First-principles data

Task: estimate the r2SCAN+rVV10 result for NiTe2Se2 [C2/m].
Answer: mean Bader charge (Ni) 0.23 e, mean Bader charge (Te) 0.29 e and mean Bader charge (Se) -0.40 e

Task: estimate the r2SCAN+rVV10 result for monoclinic KSrBeCl5 [C2/c].
Answer: mean Bader charge (K) 0.88 e, mean Bader charge (Sr) 1.63 e, mean Bader charge (Be) 1.73 e and mean Bader charge (Cl) -0.85 e

Task: estimate the r2SCAN meta-GGA result for tetragonal La5Co2Zn [I4/mcm].
Answer: mean Bader charge (La) 0.87 e, mean Bader charge (Co) -1.46 e and mean Bader charge (Zn) -1.42 e

Q: What does r2SCAN meta-GGA give for monoclinic CsMoO2(NO3)3 [C2]?
A: The mean Bader charge (Cs) is 0.95 e, the mean Bader charge (Mo) is 2.73 e, the mean Bader charge (N) is 0.90 e and the mean Bader charge (O) is -0.58 e.

Task: estimate the r2SCAN meta-GGA result for monoclinic Y2Zr3Rh2 [C2/m].
Answer: mean Bader charge (Y) 1.35 e, mean Bader charge (Zr) 0.67 e and mean Bader charge (Rh) -2.36 e

Q: What does r2SCAN+rVV10 give for triclinic C20H24N6NiO4 [P-1]?
A: The mean Bader charge (N) is -0.85 e, the mean Bader charge (H) is 0.13 e, the mean Bader charge (Ni) is 0.94 e, the mean Bader charge (C) is 0.19 e and the mean Bader charge (O) is -0.70 e.

Q: What does r2SCAN+rVV10 give for C17H15NO2 [P-1]?
A: The mean Bader charge (C) is 0.16 e, the mean Bader charge (H) is 0.06 e, the mean Bader charge (O) is -1.21 e and the mean Bader charge (N) is -1.30 e.

Task: estimate the r2SCAN meta-GGA result for Sc6Co2Au [Immm].
Answer: mean Bader charge (Sc) 1.20 e, mean Bader charge (Co) -2.18 e and mean Bader charge (Au) -2.85 e

Q: What does r2SCAN+rVV10 give for Cs5S2I [I4/mcm]?
A: The mean Bader charge (Cs) is 0.75 e, the mean Bader charge (S) is -1.46 e and the mean Bader charge (I) is -0.82 e.

Task: estimate the r2SCAN meta-GGA result for monoclinic Rb2Ni2PuS4 [C2/m].
Answer: mean Bader charge (Rb) 0.80 e, mean Bader charge (Ni) 0.54 e, mean Bader charge (Pu) 1.80 e and mean Bader charge (S) -1.12 e

Task: estimate the r2SCAN meta-GGA result for orthorhombic LuZn2 [Imma].
Answer: mean Bader charge (Lu) 1.57 e and mean Bader charge (Zn) -0.78 e

Q: What does r2SCAN meta-GGA give for orthorhombic GaMo4Se8 [Imm2]?
A: The mean Bader charge (Ga) is 1.05 e, the mean Bader charge (Mo) is 1.05 e and the mean Bader charge (Se) is -0.66 e.

Task: estimate the r2SCAN meta-GGA result for monoclinic MgNi3P2 [C2/m].
Answer: mean Bader charge (Mg) 1.68 e, mean Bader charge (Ni) -0.02 e and mean Bader charge (P) -0.80 e

Q: What does r2SCAN+rVV10 give for C14H13PS [P21]?
A: The mean Bader charge (C) is -0.17 e, the mean Bader charge (H) is 0.06 e, the mean Bader charge (P) is 2.61 e and the mean Bader charge (S) is -1.05 e.

Q: What does r2SCAN meta-GGA give for orthorhombic HfZr2Ni4Si4 [Immm]?
A: The mean Bader charge (Hf) is 1.56 e, the mean Bader charge (Zr) is 1.64 e, the mean Bader charge (Ni) is -0.59 e and the mean Bader charge (Si) is -0.62 e.

Task: estimate the r2SCAN meta-GGA result for hexagonal Rh2ZrSb [P63/mmc].
Answer: mean Bader charge (Rh) -0.98 e, mean Bader charge (Zr) 1.75 e and mean Bader charge (Sb) 0.21 e

Task: estimate the r2SCAN meta-GGA result for orthorhombic LaAuIn [Pnma].
Answer: mean Bader charge (La) 1.53 e, mean Bader charge (Au) -1.44 e and mean Bader charge (In) -0.09 e

Q: What does r2SCAN meta-GGA give for orthorhombic Ca3Cu2Sn3 [Cmcm]?
A: The mean Bader charge (Ca) is 1.36 e, the mean Bader charge (Cu) is -0.60 e and the mean Bader charge (Sn) is -0.97 e.

Q: What does r2SCAN meta-GGA give for monoclinic Y6RhSe3S2 [C2/m]?
A: The mean Bader charge (Y) is 1.73 e, the mean Bader charge (Rh) is -2.36 e, the mean Bader charge (Se) is -1.54 e and the mean Bader charge (S) is -1.70 e.

Task: estimate the r2SCAN meta-GGA result for monoclinic HfFe5P3 [P21/m].
Answer: mean Bader charge (Hf) 1.79 e, mean Bader charge (Fe) 0.26 e and mean Bader charge (P) -1.04 e

Q: What does r2SCAN+rVV10 give for monoclinic RbAuSeS2 [C2/c]?
A: The mean Bader charge (Rb) is 0.83 e, the mean Bader charge (Au) is 0.07 e, the mean Bader charge (Se) is 0.06 e and the mean Bader charge (S) is -0.48 e.

Task: estimate the r2SCAN+U result for monoclinic Cs3Ag2PuCl8 [C2/m].
Answer: mean Bader charge (Cs) 0.89 e, mean Bader charge (Ag) 0.58 e, mean Bader charge (Pu) 2.02 e and mean Bader charge (Cl) -0.73 e

Task: estimate the r2SCAN meta-GGA result for monoclinic La2CrNpS6 [P21/c].
Answer: mean Bader charge (La) 1.95 e, mean Bader charge (Cr) 1.41 e, mean Bader charge (Np) 1.86 e and mean Bader charge (S) -1.20 e

Q: What does r2SCAN+rVV10 give for monoclinic Y3CTe2 [C2/c]?
A: The mean Bader charge (Y) is 1.72 e, the mean Bader charge (C) is -2.32 e and the mean Bader charge (Te) is -1.43 e.

Q: What does r2SCAN+rVV10 give for monoclinic Tl2CeCl6 [P21/c]?
A: The mean Bader charge (Tl) is 0.78 e, the mean Bader charge (Ce) is 2.18 e and the mean Bader charge (Cl) is -0.62 e.

Task: estimate the r2SCAN meta-GGA result for AcAgMo2O8 [P-3m1].
Answer: mean Bader charge (Ag) 0.75 e, mean Bader charge (Ac) 2.42 e, mean Bader charge (Mo) 2.72 e and mean Bader charge (O) -1.08 e

Q: What does r2SCAN meta-GGA give for La2CrC2 [C2/m]?
A: The mean Bader charge (La) is 1.43 e, the mean Bader charge (Cr) is 0.64 e and the mean Bader charge (C) is -1.75 e.

Q: What does r2SCAN meta-GGA give for tetragonal Ba2Zn7In [P-4m2]?
A: The mean Bader charge (Ba) is 1.22 e, the mean Bader charge (Zn) is -0.32 e and the mean Bader charge (In) is -0.21 e.

Task: estimate the r2SCAN meta-GGA result for tetragonal Sc12MgIn3 [P4/mmm].
Answer: mean Bader charge (Sc) 0.72 e and mean Bader charge (In) -2.45 e

Q: What does r2SCAN+rVV10 give for tetragonal Mg2Bi [P4/nmm]?
A: The mean Bader charge (Mg) is 1.33 e and the mean Bader charge (Bi) is -2.65 e.

Task: estimate the r2SCAN meta-GGA result for orthorhombic Rb2ZrF6 [Cmcm].
Answer: mean Bader charge (Rb) 0.91 e, mean Bader charge (Zr) 2.88 e and mean Bader charge (F) -0.79 e

Q: What does r2SCAN meta-GGA give for Ru3PtGa4 [Pmmm]?
A: The mean Bader charge (Ru) is -0.56 e, the mean Bader charge (Pt) is -0.92 e and the mean Bader charge (Ga) is 0.65 e.